Simulation summary

DFT-r2SCAN run on WMoRuRh (Pmmm) finished: width of hyperbolic range = 0.00 eV, mean interband ε2 from 800 to 2500 nm = 33
DFT-r2SCAN run on CrRu5Al4 (P4/mmm) finished: log moment slope with log volume = 3.39, hydrostatic bulk modulus = 224 GPa
DD-RSH-CAM run on TlHCO2 (Pnna), S on O's site finished: transition level above valence band (+1/0) = 1.52 eV, transition level below conduction band (+1/0) = 4.30 eV
r2SCAN+rVV10 with HSE06 band edges run on tetragonal CdSnAs2(110)/cubic BaSnO3(110) finished: valence offset (film less substrate) = 2.97 eV
DFT-r2SCAN run on monoclinic Pd6PtAu2 (C2/m, No. 12) finished: electrons per atom (filled shells, Pd 4d) = 9.3, band centre from the Fermi level (filled shells, Pd 4d) = -2.41 eV, electrons per atom (filled shells, Pt 5d) = 8.9, band centre from the Fermi level (filled shells, Pt 5d) = -2.89 eV, electrons per atom (filled shells, Au 5d) = 9.7, band centre from the Fermi level (filled shells, Au 5d) = -4.01 eV
DFT-r2SCAN run on La2Zn2Ge3 (Cmcm) finished: nearest neighbours (Zn–Ge) = 2.51 Å, nearest neighbours (La–Zn) = 3.16 Å, nearest neighbours (La–Ge) = 3.18 Å
HISS run on monoclinic Y6Bi5Te (C2/m, No. 12), (010) facet, 19.8 Å film finished: work function = 3.64 eV
DFT-r2SCAN run on orthorhombic Sc2Mo3Ge4 (Pnma, No. 62) (remark: metallic, and in good metals electrons carry most of the heat) finished: bulk over shear modulus = 1.76, longitudinal sound speed = 6.18 km/s, transverse sound speed = 3.51 km/s, mean sound speed = 3.91 km/s, Debye temperature = 457 K, minimum lattice thermal conductivity = 1.1 W/(m K)
r2SCAN+rVV10 run on rhombohedral C12H28Br12Cu6N4Pb (R-3, No. 148) finished: volume = 12.9 Å³ per atom
r2SCAN+SOC run on monoclinic ordered BaTe0.5Se2.5 (Cm, No. 8) (remark: The undoped crystal's own electrons and holes change the coefficient by 10 μV/K or more up to 10¹⁸ per cm³ at 600 K and up to 10¹⁹ at 900 K, and the second set's often at heavier doping and lower temperature too. Those values, of which some even have their sign reversed, hang on the gap, and on giving electrons and holes the same relaxation time. r2SCAN usually makes a gap too narrow. HSE06 gives these bands a gap of 0.99 eV) finished: undoped conductivity over relaxation time (third, 300 K) = 1.9e-06 ×10¹⁸ per Ω m s, undoped conductivity over relaxation time (third, 600 K) = 0.0027 ×10¹⁸ per Ω m s, undoped conductivity over relaxation time (third, 900 K) = 0.040 ×10¹⁸ per Ω m s
DFT-r2SCAN run on Fe4CuAl5 (P4/mmm) finished: bulk modulus = 122 GPa
DFT-r2SCAN run on tetragonal ScIr2In (P4/mmm, No. 123) finished: density of states within about 0.2 eV of the Fermi level = 0.187 states/eV per atom, mean Fermi velocity = 5.760 10⁵ m/s, Drude plasma energy (mean over directions) = 3.319 eV, Drude plasma energy (in the basal plane) = 3.001 eV, Drude plasma energy (along c) = 3.877 eV, resistivity times mean free path, ρλ (mean over directions) = 28.54 10⁻¹⁶ Ω m²